Computed values

SrCaAuBi (space group F-43m) by r2SCAN+rVV10 and r2SCAN → C11 93.2 GPa, C12 20.0 GPa, C44 15.5 GPa
As₂GaIn₃Sb₂ (space group Pmm2), uniaxial [010] strain of -0.5% by DFT (LDA) → mean atomic volume 29.1 Å³/atom
RhRuSnZn (space group F4̄3m) by DFT (r2SCAN) → enthalpy of formation -0.33 eV atom⁻¹
AuNi₂V₂ (space group P4/mbm) by SevenNet-l3i5 (machine-learned potential) → bulk modulus B 175 GPa
ScMo2Al4 (space group I4/mmm) by DFT (r2SCAN) → mean atomic volume 16.5 Å³/atom
tungstenite (S₂W) (space group P6₃/mmc), nearest-neighbor V_S–V_S pair by hybrid DFT (HSE06) (remark: v_S–v_S(-2) has its parts in two layers) → association energy (energy cost of separating the pair) for E_F at the CBM -0.06 eV
In₃Pd₄Y (space group P4/mmm) by DFT (r2SCAN) → lightness in the CIE L*a*b* color space 74, color coordinate a* -5, colour coordinate b* 3, CIELAB chroma 6
CuFr₂H₃ (space group C2/c) by DFT (r2SCAN) → VB1–VB2 splitting 0.00 eV
La₅NSe₄ (space group I4/mmm) by r2SCAN+rVV10 → resistivity–mean free path product along the worst axis 38.2 ×10⁻¹⁶ Ω m²
In4SiGe3P4 (space group Cm) by DFT (PBEsol) → frequency of the lowest Γ-point optical mode (negative values denote imaginary frequencies) 46.04 cm^-1
GaSe (space group C2/m) by r2SCAN+rVV10 (remark: without LO-TO splitting) → highest Γ-point phonon frequency 313 cm^-1 [measured: GaSe (ε, P-6m2): highest zone-centre phonon = 307.8 cm⁻¹ (298 K, A1' mode, Raman)]
SnS2 (space group P42/nmc) by DFT (LDA) → mean atomic volume 23.8 Å³/atom
ordered In₀.₇₅Ga₀.₂₅Sb (space group P4̄3m) by hybrid DFT (HSE06) → calculated bandgap 0.40 eV
gamma′-AlNi₃ (space group Pm3̄m) by DFT (PBEsol) → frequency of the lowest Γ-point optical mode (negative values denote imaginary frequencies) 213.1 cm^-1
AsBeNa (space group P6₃/mmc) by HSE06 with spin–orbit coupling → undoped a-axis Seebeck coefficient at 900 K 215 μV K⁻¹
SiY₃Zn₃ (space group Imm2) by DFT (r2SCAN) → mean Bader charge on yttrium atoms 1.56 e, mean Bader charge on zinc atoms -1.12 e, mean Bader charge on silicon atoms -1.32 e
BeS₄Zn₃ (space group R3m) by B3LYP → calculated E_g (direct) 3.86 eV, density 3.60 g/cc, E_hull (compound itself excluded from the hull) 47 meV/atom
AsIn₄N₂Sb (space group Pmm2) by hybrid DFT (HSE06) → frequency of the lowest Γ-point optical mode (negative values denote imaginary frequencies) 48.64 cm^-1
AgCl₃CsTl (space group P2₁/m) by hybrid DFT (HSE06) → calculated E_g (direct) 4.12 eV, calculated SOC-corrected band gap 4.05 eV, calculated minimum vertical band gap in the presence of SOC 4.07 eV
ordered SrSn₀.₅Ge₀.₅ (space group P2₁/m) by DFT (r2SCAN) → Drude plasma energy ħΩ_p 2.57 eV, r.m.s. Fermi speed 5.10 ×10⁵ m/s, ρλ 40.1 ×10⁻¹⁶ Ω m², plasma frequency along the direction where it is lowest 1.67 eV, largest principal plasma frequency 3.23 eV, resistivity scaling figure of merit ρλ for the best axis 26.4 ×10⁻¹⁶ Ω m²
Cu₂Si₂Sm (space group I4/mmm) by DFT (r2SCAN) (remark: metallic, and in good metals electrons carry most of the heat) → Pugh's ratio B/G 1.52, longitudinal sound velocity 5.77 km s⁻¹, transverse speed of sound 3.41 km s⁻¹, average speed of sound 3.78 km s⁻¹, θ_Debye 447 K, minimum lattice thermal conductivity κ_min 1.1 W/(m K)
Au₃Ga (space group Imm2) by DFT (r2SCAN) → V_zz(Ga) -3.35 ×10²¹ V/m², EFG asymmetry parameter η at the Ga site 0.42, magnitude of the Ga quadrupole coupling constant 13.8 MHz, highest Ga NQR frequency 7.12 MHz
CdS₆Se₂Zn₇ (space group P3m1) by Stillinger-Weber (force field) → mean atomic volume 21.2 Å³/atom
Hf4AlGe7 (space group I-4m2) by DFT (r2SCAN) → interband part of Im ε(ω) at a photon energy of 3 eV 23, interband part of Im ε(ω) at a photon energy of 5 eV 14
Sn(100) on Sn-ended Zr2SnC(0001) (211 MAX structure) by r2SCAN+rVV10 → interface separation energy 1.47 J/m^2, W_adh (upper limit 2 × metal surface energy) 1.19 J/m^2, contact angle (CA) 0 °, interface distance d_int 2.96 Å
AuBa₂In (space group P4/mmm) by DFT (r2SCAN) → V_zz(Ba) -3.68 ×10²¹ V/m², magnitude of the Ba quadrupole coupling constant 21.0 MHz, highest Ba NQR frequency 10.7 MHz, V_zz(In) 6.09 ×10²¹ V/m², EFG asymmetry parameter η at the In site 0.00
Ra₂S₃Sr (space group P3̄m1) by r2SCAN+rVV10 → Sr–S nearest-neighbor distance 3.08 Å, Ra–S nearest-neighbor distance 3.26 Å
Mg2Ga2Te5 (space group P-3m1), at 300 K by r2SCAN+rVV10 → grain-interior phonon thermal conductivity parallel to a at 100 nm grain size 2.7 W/(m K), intragrain lattice thermal conductivity along b for a grain size of 100 nm 2.7 W/(m K), κ_L along c in a single 100 nm grain 0.42 W/(m K)
Ba₂PtSn₄Zn₃ (space group P4̄m2) by DFT (r2SCAN) → absorption cross section per unit volume of a small sphere in water from 400 to 700 nm 17 μm²/μm³, absorption cross section per unit volume of a small sphere in water from 700 to 1350 nm 7.0 μm²/μm³
ilmenite-type Cl₃MnNa by r2SCAN+U → shear elastic modulus 13.1 GPa, Young's modulus 34.5 GPa, Poisson ratio 0.32, density 2.61 g/cc, modulus of hydrostatic compression 31.0 GPa, universal anisotropy 0.20 [measured: density = 2.62 g/cm³ (ilmenite type, 293 K, immersion in toluene)]
MnSO3 (space group P21/c) by r2SCAN+U → critical temperature for antiferromagnetic order 14 K, T_MFA 26 K, Curie-Weiss temperature θ_CW -44 K, spin-wave bandwidth 3.5 meV, max. magnon speed 1.3 km s⁻¹, minimum spin-wave velocity 0.48 km s⁻¹
C₈CsTe (space group Pmmm) by r2SCAN+rVV10 (remark: the magnetic order is undecided) → highest magnetic moment on any atom 0.09 μ_B, μ_0M 0.01 T, magnitude of the spin polarisation P at the Fermi energy 7 %